DFT results

| Formula | Symmetry | Functional | Result |
|---|---|---|---|
| AuGa4In | C2/m | r2SCAN meta-GGA | field gradient Vzz (In) -5.83 ×10²¹ V/m²; field gradient's asymmetry (In) 0.79; quadrupole coupling size (In) 109 MHz; highest NQR line (In) 17.2 MHz |
| BiMnCr2O8 | Cmmm | r2SCAN+U | field gradient Vzz (Bi) 27.9 ×10²¹ V/m²; field gradient's asymmetry (Bi) 0.51; quadrupole coupling size (Bi) 284 MHz; highest NQR line (Bi) 46.3 MHz; field gradient Vzz (Mn) 1.11 ×10²¹ V/m²; field gradient's asymmetry (Mn) 0.36 |